DFT-r2SCAN run on FeAl6 (space group Cmcm) finished: volume of the conventional unit cell (28 atoms) = 410.5 Å³
DFT-r2SCAN run on La3S4 (space group Cmmm) finished: unit cell volume = 410.1 Å³, number of atoms in the cell = 14, volume per atom = 29.29 Å³
DFT-PBEsol run on GaIn7P5Sb3 (space group R3m) finished: cell volume (hexagonal axes) = 1341 Å³, number of formula units Z = 3
r²SCAN+rVV10 run on Ni5CoPtFe (space group P4/mmm) finished: cell volume V (Z = 1) = 90.34 Å³
DFT-r2SCAN run on Cu2MgBa (space group R-3m) finished: volume of the conventional unit cell (hexagonal axes, Z = 3) = 298.1 Å³
optB86b-vdW run on YTlF6 (space group P-6m2) finished: cell volume V = 94.00 Å³, number of formula units Z = 1
DFT-r2SCAN run on CaPd2Cu3 (space group P6/mmm) finished: unit cell volume (Z = 1) = 95.40 Å³, volume per atom = 15.90 Å³
DFT-PBEsol run on Ni4Y3Ge4 (space group Immm) finished: unit cell volume (22 atoms) = 357.7 Å³, volume per atom = 16.26 Å³
optPBE-vdW run on InSbSe2 (space group P4/mmm) finished: cell volume (4 atoms) = 108.9 Å³, volume per atom = 27.22 Å³
PET-OMAD-S (machine-learned potential) run on CuSn2 (space group I4/mmm) finished: cell volume V = 125.3 Å³, number of atoms in the cell = 6, volume per atom = 20.89 Å³
r²SCAN+rVV10 run on CeBr3 (space group Cmcm) finished: volume of the conventional unit cell (Z = 4) = 481.4 Å³, volume per atom = 30.09 Å³
MS2 run on Sr3BaTe4 (space group Pm-3m) finished: conventional cell volume (8 atoms) = 313.2 Å³
DFT-r2SCAN run on Al2Ti3O (space group P4132) finished: volume of the conventional unit cell = 326.4 Å³, number of atoms in the cell = 24
DFT-r2SCAN run on PtYSb (space group F-43m) finished: unit-cell volume = 285.5 Å³, number of formula units Z = 4
DFT-r2SCAN run on Mg2GaNbO6 (space group R3) finished: unit-cell volume (hexagonal axes, Z = 3) = 312.0 Å³
DFT (LDA) run on RuCu4Al5 (space group P4/m) finished: volume of the unit cell = 126.1 Å³, number of formula units Z = 1, volume per atom = 12.61 Å³
DFT-PBEsol run on Sr2RhO4 (space group I4/mmm) finished: conventional cell volume = 187.4 Å³, number of atoms in the cell = 14
PET-MAD-S 1.6 (machine-learned potential) run on LiMgN (space group Pnma) finished: cell volume = 122.9 Å³, number of formula units Z = 4
DFT-PBEsol run on Al8As7P (space group Pmm2) finished: conventional cell volume = 361.6 Å³, number of formula units Z = 1
DFT-r2SCAN run on Au4Cu2La3 (space group C2/m) finished: unit-cell volume (Z = 2) = 417.6 Å³, volume per atom = 23.20 Å³
DFT-PBEsol run on WVB2 (space group Amm2) finished: unit cell volume (8 atoms) = 76.50 Å³, volume per atom = 9.563 Å³
DFT-r2SCAN run on olivine-type CaYGaO4 (space group Pnma) finished: unit cell volume (28 atoms) = 393.7 Å³, volume per atom = 14.06 Å³
PBE+D3(BJ) run on In4Ga4S3Se5 (space group P3m1) finished: unit cell volume = 411.6 Å³, number of formula units Z = 1, volume per atom = 25.72 Å³
DFT-PBEsol run on Mg6S5Se (space group P-3m1) finished: unit cell volume = 214.2 Å³, number of formula units Z = 1, volume per atom = 17.85 Å³